DFT results

RPBE run on FeDyO₃ orthoferrite finished: cell volume (20 atoms) = 235.2 Å³
PET-OMat-S (machine-learned potential) run on monoclinic NiCo₃Cr [Cm] finished: unit cell volume (Z = 2) = 108.1 Å³, volume per atom = 10.81 Å³
DFT (r2SCAN) run on trigonal Zn₂Ni₃Mn [P3̄m1] finished: cell volume (Z = 2) = 141.5 Å³
DFT (r2SCAN) run on monoclinic Sn₂Ga₂In₃ [C2/m] finished: volume of the unit cell (14 atoms) = 349.0 Å³, volume per atom = 24.93 Å³
CHGNet 0.3.0 (machine-learned potential) run on PbVNO2 [P4/mmm] finished: conventional cell volume = 59.84 Å³, number of atoms in the cell = 5
hybrid DFT (HSE06) run on cubic PbSnMg₆NF [F4̄3m] finished: volume of the unit cell = 702.9 Å³, number of formula units Z = 4, volume per atom = 17.57 Å³
r2SCAN+rVV10 run on triclinic In₂₄CuAs₇Se₄₈ [P1] finished: volume of the conventional unit cell = 2174 Å³, number of formula units Z = 1
DFT-PBEsol run on tetragonal Al₄Ga₂PdLa [P4/mmm] finished: cell volume = 148.6 Å³, number of formula units Z = 1, volume per atom = 18.57 Å³
DFT (LDA) run on cubic KCsSe [F4̄3m] finished: cell volume = 484.2 Å³, number of formula units Z = 4
DFT-PBEsol run on orthorhombic Sc₆TeSe [Amm2] finished: volume of the unit cell = 346.4 Å³, number of formula units Z = 2, volume per atom = 21.65 Å³
MACE-MPA-0 (machine-learned potential) run on orthorhombic Cu₄BaSb₂ [Cmmm] finished: unit cell volume = 306.1 Å³, number of atoms in the cell = 14
DFT-PBEsol run on rhombohedral AlPdSrBa [R3m] finished: cell volume V (hexagonal axes) = 418.9 Å³, number of atoms in the cell = 12, volume per atom = 34.90 Å³
DFT (r2SCAN) run on ZrSnTe [P4/nmm] finished: cell volume (6 atoms) = 147.3 Å³
DFT-PBEsol run on epsilon-TiH₂ finished: unit cell volume (6 atoms) = 41.79 Å³
DFT (r2SCAN) run on tetragonal CoAg₂SiTe₄ [I4̄] (remark: not the ground state) finished: unit cell volume (16 atoms) = 466.7 Å³
DFT-PBE run on ellisite (Tl₃AsS₃) [R3m] finished: conventional cell volume (hexagonal axes, Z = 3) = 612.2 Å³
SevenNet-l3i5 (machine-learned potential) run on MgCdZn2O4 [R3m] finished: volume of the conventional unit cell (hexagonal axes) = 322.3 Å³, number of atoms in the cell = 24
PBE+D3(BJ) run on rhombohedral ScBiSe₂Te [R3m] finished: volume of the unit cell (hexagonal axes, Z = 3) = 414.5 Å³
SevenNet-0 (machine-learned potential) run on Ag3ScIn2Te6 [C2] finished: conventional cell volume (Z = 2) = 843.6 Å³, volume per atom = 35.15 Å³
DFT (r2SCAN) run on monoclinic AuScSb₂ [Cm] finished: volume of the conventional unit cell = 184.0 Å³, number of formula units Z = 2, volume per atom = 23.00 Å³
vdW-DF-C09 run on hexagonal GaN [P6̄m2] (remark: doubtful: it relaxed to a cell whose proportions differ from the given one's by over 8%) finished: unit-cell volume (Z = 2) = 51.52 Å³, volume per atom = 12.88 Å³
DFT-PBEsol run on Cu finished: unit cell volume = 45.41 Å³, number of atoms in the cell = 4
r2SCAN+rVV10 run on monoclinic ScY₅Se₃S₃ [Cm] finished: volume of the conventional unit cell = 526.0 Å³, number of atoms in the cell = 24
r2SCAN+D3(BJ)-ATM run on α-GaPO4 [P3121] finished: conventional cell volume (18 atoms) = 227.0 Å³, volume per atom = 12.61 Å³
GFN1-xTB (tight binding) run on trigonal SnSi₇C₄Ge₄ [P3m1] finished: unit cell volume = 271.2 Å³, number of formula units Z = 1, volume per atom = 16.95 Å³
PBE+D3(BJ) run on Sb4SeS2Te3 [P1] finished: unit cell volume = 565.8 Å³, number of formula units Z = 2
DFT (r2SCAN) run on tetragonal TaHf [P4/nmm] finished: volume of the conventional unit cell (Z = 2) = 80.64 Å³
DFT (r2SCAN) run on Zr2SiO6 [I41/a] finished: unit cell volume = 751.7 Å³, number of atoms in the cell = 72
DFT (r2SCAN) run on tetragonal Cu₂Zr₃Hf [P4mm] finished: volume of the unit cell = 114.7 Å³, number of formula units Z = 1
r2SCANh run on tetragonal PdCaO₂ [I4₁/amd] finished: unit cell volume = 382.7 Å³, number of atoms in the cell = 32
DFT (r2SCAN) run on rhombohedral Al₂MgS₄ [R3̄m] finished: volume of the unit cell (hexagonal axes) = 443.9 Å³, number of atoms in the cell = 21
r2SCANh run on triclinic Sn₅Ca₆Si₇O₃₀ [P1̄] finished: unit cell volume = 565.0 Å³, number of formula units Z = 1